La2ScAu in P4mm
functional: PBEsol
lowest optical phonon at the zone centre (negative if imaginary): 57.86 cm⁻¹